Calculations on the Y–Zn exchange defect in Y3ZnN (No. 62) (charge: 0) with r2SCAN meta-GGA yield an energy to exchange two nearby atoms of 4.74 eV.

With r2SCAN meta-GGA, we obtain for the N–Si exchange defect in alpha-Si3N4 (No. 159) (charge: 0) (remark: ends as another defect, in which an exchanged atom lies far from the site that it was given) an energy to exchange two nearby atoms of 10.47 eV.

Calculations on the Ni–Si exchange defect in ScNi2Si2 (No. 139) (charge: 0) with r2SCAN meta-GGA yield an energy to exchange two nearby atoms of 1.92 eV.

Calculations on the Bi–Ca exchange defect in Ca4BiO(PO4)3 (No. 11) (charge: 0) with r2SCAN meta-GGA yield an energy to exchange two nearby atoms of 0.00 eV.

With r2SCAN meta-GGA, we obtain for the Cr–Sn exchange defect in Heusler Ru2CrSn (charge: 0) an energy to exchange two nearby atoms of 1.61 eV.

Calculations on the Cu–Hg exchange defect in wurtzite-stannite Cu2HgGeS4 (No. 31) (charge: 0) with r2SCAN meta-GGA yield an energy to exchange two nearby atoms of 0.35 eV.

Calculations on the Cu–Si exchange defect in Mg6Cu16Si7 (No. 225) (charge: 0) with r2SCAN meta-GGA yield an energy to exchange two nearby atoms of 1.03 eV.

Calculations on the Sc–Sr exchange defect in SrSc2S4 (No. 62) (charge: 0) with r2SCAN meta-GGA yield an energy to exchange two nearby atoms of 2.42 eV.

Calculations on the O–S exchange defect in apatite-type Sr10(PO4)6S (charge: 0) with r2SCAN meta-GGA (remark: ends as another defect, in which an exchanged atom lies far from the site that it was given) yield an energy to exchange two nearby atoms of 2.92 eV.